Li8Sr8Mg2Ga8Al13SiN31 in P1 was studied in r²SCAN, where its energy above the convex hull of competing phases equals 45 meV atom⁻¹.
BiInWSe5 in P-1 was studied in r²SCAN+rVV10, where its energy above the convex hull of competing phases equals 39 meV atom⁻¹, its cohesion energy equals 3.93 eV/atom and its electronic density of states at the Fermi level N(E<sub>F</sub>) equals 0.03 per eV per atom.
Within r²SCAN+U, NaGaCr<sub>2</sub>O<sub>4</sub> in P3m1 is found to have an energy above the convex hull of competing phases of 46 meV atom⁻¹.
Ca8Ni15SiO24(O2)8 in Pm was studied in r²SCAN+U, where its energy above the convex hull of competing phases equals 142 meV atom⁻¹.